r²SCAN+U+rVV10 run on FeMgMn5O12 (P1) finished: Θ_CW = -55 K
r²SCAN+rVV10 run on amorphous Sn0.38Ga0.26In0.2Zn0.16O1.61 (remark: a learned potential made the glass; this method failed its lab check; its conductivities tend to be low) finished: Allen–Feldman κ at 600 K = 0.932 W/(m·K)
RPBE run on AgSn2As3 (Cc), (11-1) surface finished: surface formation energy = 0.32 J/m^2
DFT (r2SCAN) run on PrNbO4 (C2/c) finished: atomic volume = 13.7 A^3/atom
DFT (r2SCAN) run on B2Cu5Rh5 (F-43m) finished: position of the reflectivity dip = 470 nm, dip reflectance = 56 %
PET-MAD-S 1.6 (machine-learned potential) run on F6GaNaTl2 (P-3m1) finished: enthalpy of formation = -2.57 eV atom⁻¹
DFT (r2SCAN) run on LaMg2Rh2 (P4/mbm) finished: enthalpy of formation = -0.54 eV atom⁻¹
r²SCAN+rVV10 run on Au2BiLa (Fm-3m) finished: atomic volume = 24.4 A^3/atom
DFT (r2SCAN) run on ScGeSbO6 (P42nm) finished: magnitude of the Ge quadrupole coupling constant = 10.5 MHz, frequency of the uppermost Ge NQR line = 1.73 MHz, principal EFG component V_zz at the Sb site = -4.54 ×10²¹ V/m², asymmetry parameter of the electric field gradient at Sb = 0.16, magnitude of the Sb quadrupole coupling constant = 59.6 MHz, frequency of the uppermost Sb NQR line = 17.8 MHz
DFT (r2SCAN) run on FeGa6Ge2 (P-62m) finished: D(E) averaged from about 0.2 eV below to about 0.2 eV above E_F = 0.308 states/eV per atom
SG4 run on Ba3Ca (P4/mmm), V_Ba⁰ (next to 12 Ba and 2 Ca), 32-atom cell, Ca-rich growth conditions (remark: doubtful: it includes the strain energy of another functional's geometry) finished: E_f = 1.13 eV
MACE-MPA-0 (machine-learned potential) run on Ag4FeLu5 (P4/mmm) finished: enthalpy of formation = -0.27 eV atom⁻¹